Formula  Space group  Theory  Result
rhodium monoarsenide (RhAs)  Pnma  SevenNet-l3i5 (machine-learned potential)  unit cell volume (8 atoms) 128.3 Å³
Rb6SbTe5O11F7  P-1  r2SCAN+rVV10  cell volume V 1154 Å³; number of atoms in the cell 60; volume per atom 19.24 Å³
NaLiZnBr4  Pna21  r2SCAN+rVV10  volume of the conventional unit cell (28 atoms) 811.2 Å³; volume per atom 28.97 Å³
Sn6NO  R-3  HSE06 hybrid DFT  conventional cell volume (hexagonal axes) 515.9 Å³; number of formula units Z 3